| Crystal | Space group | System | Method | Remark | Result |
|---|---|---|---|---|---|
| Mg2AuIn | P4/mmm | - | r²SCAN | - | density of states within about 0.2 eV of the Fermi energy 0.308 states/eV per atom; average Fermi velocity 12.56 10⁵ m/s; intraband plasma frequency ωp (isotropic average) 8.798 eV; in-plane Drude plasma frequency 8.584 eV; c-axis Drude plasma frequency 9.210 eV; orientation-averaged ρλ product 8.775 10⁻¹⁶ Ω m² |
| tetragonal Mg4RhAg intermetallic | P4/mmm | at 4.5 GPa | DFT-LDA | - | density of states within about 0.2 eV of the Fermi energy 0.280 states/eV per atom |
| tetragonal ZrNiCuSi2 (zirconium nickel copper silicide) | I-4m2 | +2.4% uniaxial strain along [100], other dimensions held | DFT-LDA | - | density of states within about 0.2 eV of the Fermi energy 0.287 states/eV per atom; E_strain 6.546 meV atom⁻¹; uniaxial stress (tension positive) 6.477 GPa |
| cubic Ca2Ru intermetallic | Fm-3m | - | WC | - | density of states within about 0.2 eV of the Fermi energy 1.005 states/eV per atom; average Fermi velocity 1.539 10⁵ m/s |
| trigonal RuI3 (ruthenium iodide) | P-31m | - | rVV10 | - | density of states within about 0.2 eV of the Fermi energy 1.107 states/eV per atom; near-EF spin polarization -26.80 %; modulus of rigidity (Hill average) 9.19 GPa; VRH Young's modulus 24.02 GPa; second-order elastic constant C11 48.59 GPa; second-order elastic constant C12 18.69 GPa |
| tetragonal ZrPt6Cu intermetallic | P4/mmm | at 8 GPa | optPBE-vdW | - | density of states within about 0.2 eV of the Fermi energy 0.837 states/eV per atom |
| tetragonal AgScZr2 intermetallic | P4mm | - | MS0 | - | density of states within about 0.2 eV of the Fermi energy 1.204 states/eV per atom; average Fermi velocity 2.256 10⁵ m/s |
| tetragonal Hf2AuCu intermetallic | P4/mmm | - | HSE | - | density of states within about 0.2 eV of the Fermi energy 0.801 states/eV per atom; average Fermi velocity 3.072 10⁵ m/s |
| hexagonal TaSnSe2 (tantalum tin selenide) | P-6m2 | - | LAK | - | density of states within about 0.2 eV of the Fermi energy 0.374 states/eV per atom; average Fermi velocity 5.499 10⁵ m/s |
| NbMoCN | R3m | - | DFT-LDA | - | density of states within about 0.2 eV of the Fermi energy 0.396 states/eV per atom; average Fermi velocity 5.193 10⁵ m/s |
| orthorhombic WAlO4 (tungsten aluminum oxide) | Cmmm | (100)-oriented surface, 9.5 Å film | GGA-PBEsol | - | density of states within about 0.2 eV of the Fermi energy 0.327 states/eV per atom |
| tetragonal Sc2Ga intermetallic | I4/mmm | - | r²SCAN | - | density of states within about 0.2 eV of the Fermi energy 0.917 states/eV per atom; average Fermi velocity 2.619 10⁵ m/s; intraband plasma frequency ωp (isotropic average) 3.442 eV; in-plane Drude plasma frequency 3.804 eV; c-axis Drude plasma frequency 2.571 eV; orientation-averaged ρλ product 15.14 10⁻¹⁶ Ω m² |
| γ′-TiCo3 | - | -0.75% biaxial strain in the (001) plane | GGA-PBEsol | doubtful: the cells may be in different spin or electronic states, so their differences needn't come from the stated change | density of states within about 0.2 eV of the Fermi energy 1.323 states/eV per atom; average Fermi velocity 2.438 10⁵ m/s; near-EF spin polarization -19.06 %; max. atomic spin moment ms 0.199 μB; E_strain -4.108 meV atom⁻¹; average in-plane stress (tensile positive) -0.466 GPa |
| B1 ZrC | - | +1% uniaxial strain along [111] | SG4 | - | density of states within about 0.2 eV of the Fermi energy 0.153 states/eV per atom; average Fermi velocity 5.440 10⁵ m/s; E_strain 1.513 meV atom⁻¹; uniaxial stress (tension positive) 3.867 GPa |
| tetragonal LaAuAs (lanthanum gold arsenide) | I41md | - | SCAN+rVV10 | - | density of states within about 0.2 eV of the Fermi energy 0.490 states/eV per atom |
| tetragonal CoPtNi2Si4 (cobalt platinum nickel silicide) | I4mm | -2.4% biaxial strain in the (001) plane | HISS | - | density of states within about 0.2 eV of the Fermi energy 0.167 states/eV per atom; E_strain 15.96 meV atom⁻¹; average in-plane stress (tensile positive) -9.640 GPa |
| rhombohedral SbSe2 | R-3m | 2D form, 2 layers | rVV10 | - | density of states within about 0.2 eV of the Fermi energy 0.728 states/eV per atom |
| RuIrCo3 intermetallic | - | slab model of the (010) surface, about 7 Å thick (on the ordered crystal's own axes), with Rh for the outermost Co | DFT-LDA | - | density of states within about 0.2 eV of the Fermi energy 1.646 states/eV per atom; near-EF spin polarization 2.64 %; max. atomic spin moment ms 0.651 μB |
| Pt2CuAl | P4/mmm | - | rev-vdW-DF2 | - | density of states within about 0.2 eV of the Fermi energy 0.183 states/eV per atom; average Fermi velocity 5.694 10⁵ m/s |
| monoclinic TaPtSe4 (tantalum platinum selenide) | P2/m | - | DFT-LDA | - | density of states within about 0.2 eV of the Fermi energy 0.541 states/eV per atom |
| TaMoRuCo4Rh | Amm2 | +3% uniaxial strain along [100] | r²SCAN+rVV10+SOC | - | density of states within about 0.2 eV of the Fermi energy 0.734 states/eV per atom |
| AuIn2 | Fm-3m | - | revTPSS | - | density of states within about 0.2 eV of the Fermi energy 0.337 states/eV per atom; average Fermi velocity 11.96 10⁵ m/s |
| tetragonal YPtZnAl2 intermetallic | I4mm | - | HSE | - | density of states within about 0.2 eV of the Fermi energy 0.410 states/eV per atom |
| orthorhombic LaPtAl intermetallic | Pnma | (001)-oriented surface, 3.9 Å film | HSE | - | density of states within about 0.2 eV of the Fermi energy 0.619 states/eV per atom |